According to DFT (r2SCAN), C$_9$H$_{15}$NO$_2$ [P1] has a band gap E$_g$ neglecting spin-orbit coupling (r2SCAN) of 3.91 eV.

According to DFT (r2SCAN), MgSn$_2$Se$_4$ [C2] has a band gap E$_g$ neglecting spin-orbit coupling (r2SCAN) of 0.88 eV.

According to DFT (r2SCAN), AlSeCl$_7$ [P1] has a band gap E$_g$ neglecting spin-orbit coupling (r2SCAN) of 3.17 eV.

At the DFT (r2SCAN) level, Cu$_2$MgSiTeSe$_3$ [Cm] shows a band gap E$_g$ neglecting spin-orbit coupling (r2SCAN) of 1.12 eV.